Within vdW-DF-cx, ZrNbCN in P4/mmm is found to have a unit cell volume of 46.49 Å³ and a number of formula units Z of 1.

Within GGA-PBEsol, RhAsS in P2$_1$3 is found to have a unit cell volume (12 atoms) of 190.9 Å³.

Zr$_3$GaC in Pm$\bar{3}$m was studied in HSE03, where its unit cell volume equals 90.34 Å³ and its number of atoms in the cell equals 5.

Within r²SCAN+rVV10, AgI in F-43m is found to have a unit cell volume of 278.8 Å³ and a number of formula units Z of 4.